Calculated properties

When Ru5Ir (space group R32) is calculated with DFT (PBE), the V/N is 13.8 A^3/atom.

When Zr5As3P (space group P63/mcm) is calculated with r2SCAN meta-GGA, the V/N is 18.5 A^3/atom.

We ran PET-MAD-S 1.6 (machine-learned potential) on ordered ZnS0.5Se0.5 (space group P3m1) and found that its V/N is 21.1 A^3/atom.

When Ti5Cl4 (space group P3m1) is calculated with r2SCAN+D4, the V/N is 18.8 A^3/atom.

When CsThBrCl4 (space group P21/c) is calculated with r2SCAN+rVV10, the V/N is 33.8 A^3/atom.

We ran PET-OMAD-S (machine-learned potential) on ordered SnTe0.25Se0.75 (space group Pm-3m) and found that its V/N is 27.7 A^3/atom.

We ran r2SCAN meta-GGA on K2NaB3O6 (space group C2/c) and found that its V/N is 13.0 A^3/atom.

When OsAsTe (space group P21/c) is calculated with r2SCAN meta-GGA, the V/N is 20.1 A^3/atom.